Computed values

With r2SCAN with HSE06 band edges, we obtain for vanadium substituting for Be in cubic Be$_2$C (beryllium carbide) (Fm-3m) (in the growth that favours it most) a midgap formation energy of 4.19 eV.
With r2SCAN, we obtain for tetragonal Hf$_3$Ni$_4$Sb$_4$ (I-42m) an elastic stiffness C11 of 226 GPa, an elastic stiffness C12 of 72.6 GPa, an elastic stiffness C13 of 71.3 GPa, an elastic stiffness C33 of 219 GPa, an elastic stiffness C44 of 67.2 GPa and an elastic stiffness C66 of 73.2 GPa.
Experimentally, V2O3 (phase not stated) has a band gap of 0.66 eV (70 K). Calculations on corundum-type V2O3 (R-3c) with HSE06 (remark: doubtful) yield a calculated band gap E$_g$ of 0.7 eV.
Calculations on cubic Nb$_3$As (Pm-3n) with PBEsol yield a frequency of the lowest Γ-point optical mode (negative values denote imaginary frequencies) of 141.4 cm^-1.
Calculations on interstitial H in MgTa2O6 (Pbcn) with r2SCAN with HSE06 band edges yield a free-to-bound emission linewidth at 300 K (hole capture in charge state 0) of 0.70 eV.
Calculations on monoclinic ordered ZnS$_{0.6}$Te$_{0.4}$ (C2) with HSE06 (remark: without LO-TO splitting) yield a maximum zone-center phonon frequency (no LO-TO splitting) of 305 cm^-1.
Calculations on trigonal Pd$_2$CuGa$_6$ (P-3m1) with r2SCAN yield a magnitude of the Cu quadrupole coupling constant of 4.51 MHz and a highest-frequency Cu NQR line of 2.25 MHz.
Calculations on orthorhombic Fe$_5$O$_4$F$_8$ (Cmmm) with r2SCAN+U yield a saturation magnetization of 0.24 T.
Calculations on Ca$_{\mathrm{Al}}$-C$_{\mathrm{Al}}$ in alpha-alumina with PBE0 (remark: C_Al–Ca_Al(-4) has rearranged away from the named sites; the host may rearrange around C_Al–Ca_Al(-4); C_Al–Ca_Al(-4) may not be converged) yield an ε(-4/-3) − E$_v$ of 7.39 eV.
With r2SCAN+rVV10 shifted to the HSE06 gap, we obtain for rhombohedral LiMnPa$_2$Se$_6$ (R3) a static refractive index n(0) of 2.64, an electronic part of the relative permittivity (ε$_{el}$) of 6.96, an index of refraction at 589 nm of 2.88, a birefringence in the long-wavelength limit of 0.035, a 589 nm birefringence of 0.441 and a direct absorption onset at α = 1 μm⁻¹ of 2.00 eV.
Calculations on rhombohedral Zr$_4$NbC$_3$N$_2$ (R-3m) with SevenNet-0 (machine-learned potential) yield an elastic tensor component C$_{44}$ of 142.3 GPa, a Poisson's ratio from the Hill-averaged bulk and shear moduli of 0.292, a polycrystalline longitudinal elastic wave velocity v$_l$ of 7.825 km s⁻¹, a transverse sound velocity v$_t$ of the polycrystalline aggregate of 4.238 km s⁻¹ and a Θ$_D$ (elastic) of 607.5 K.
With r2SCAN+rVV10 with HSE06 band edges, we obtain for Cd$_{\mathrm{Ag}}$ in tetragonal Ag$_2$CdSiTe$_4$ (I-42m) (in the growth that favours it most) a midgap formation energy of 0.48 eV.